DFT results

Task: estimate the DFT (LDA) result for C49 TiGe₂.
Answer: volume of the conventional unit cell (Z = 4) 183.1 Å³

Task: estimate the DFT (LDA) result for AlB₃P₄ (Pmm2, orthorhombic).
Answer: unit cell volume (8 atoms) 136.1 Å³

Task: estimate the CHGNet 0.3.0 (machine-learned potential) result for Ba₂FeVO₆ (P4/mmm, tetragonal).
Answer: cell volume (Z = 1) 131.3 Å³

Task: estimate the DFT (LDA) result for MgSiSb₂ (Pna2₁, orthorhombic).
Answer: volume of the unit cell 469.4 Å³ and number of formula units Z 4